Hf2CuGe2 (space group C2/m, #12) by r²SCAN => Hf 5d PDOS per atom integrated over occupied states 3.2, occupied Hf 5d band centre relative to E_F -2.46 eV, Cu 3d PDOS per atom integrated over occupied states 9.6, occupied Cu 3d band centre relative to E_F -4.01 eV, Ge 4s PDOS per atom integrated over occupied states 1.3, occupied Ge 4s band centre relative to E_F -9.65 eV
Co8Fe5RuNi2 (space group Fmm2) by HSE12s => calculated E_g 0.0 eV
RbC4O3N2H4Br (space group P21/c) by r²SCAN => elongation of the crystal's equilibrium form 1.159, flatness of the Wulff polyhedron 1.67, area fraction of the dominant facet family in the Wulff shape 27 %, weighted surface energy γ̄ (Wulff shape) 0.14 J m-2, energy of formation of a 5 nm nanocrystal -0.752 eV per atom, equilibrium crystal shape (ECS) sphericity Ψ 0.86
SnGeSeTe (space group R3m), at 1.5 GPa by HSE => calculated minimum direct band gap 0.556 eV